Computed values

crystal, symmetry, system, functional, remark, result
monoclinic palladium tetrachloride, C2/c, -, r2SCAN+rVV10, -, formation energy -0.6 eV/atom
cubic CuAlCr₄Te₈, F4̄3m, -, r2SCAN+rVV10, -, largest spin moment within a sphere 3.14 μB; best other order less best altermagnet -63 meV per magnetic atom
monoclinic SrB₂S₄, P2₁/c, "sulfur antisite on the boron site, 4e position (0.27, 0.73, 0.82), grown under conditions most conducive to this defect", r2SCAN with HSE06 band edges, further charges may be stable, formation energy with Fermi level at valence band top (charge +3) 1.07 eV; formation energy with Fermi level at valence band top (charge +2) 1.36 eV; formation energy with Fermi level at valence band top (charge +1) 1.94 eV; formation energy with Fermi level at valence band top (charge 0) 2.73 eV; formation energy with Fermi level at valence band top (charge -1) 4.22 eV; formation energy with Fermi level at valence band top (charge -2) 6.44 eV
monoclinic C₁₁H₁₉NO₅, P2₁, -, r2SCAN+rVV10, -, energy above hull 145 meV/atom; cohesive energy 4.51 eV/atom; density 1.38 g/cm³
hexagonal KLiS, P6₃/mmc, -, DFT-r2SCAN, -, distance to the next valence band 0.00 eV
wittichenite-type Cu₃SbS₃, -, -, r2SCAN + spin-orbit coupling, "The undoped crystal's own electrons and holes change the coefficient by 10 μV/K or more up to 10¹⁸ per cm³ at 900 K, and the second set's often at heavier doping and lower temperature too. Those values hang on the gap, and on giving electrons and holes the same relaxation time. r2SCAN usually makes a gap too narrow. HSE06 gives these bands a gap of 1.93 eV", undoped conductivity over relaxation time (600 K) 0.00011 ×10¹⁸ per Ω m s; undoped conductivity over relaxation time (900 K) 0.0084 ×10¹⁸ per Ω m s
Na2CaZnF6, Fm-3m, -, DFT-HSE06, -, calculated band gap 6.5 eV
monoclinic Sr₂Hf₃O₈, C2/m, oxygen self-interstitial, r2SCAN with HSE06 band edges, -, transition level above valence band (-1/-2) 3.52 eV; transition level below conduction band (-1/-2) 2.43 eV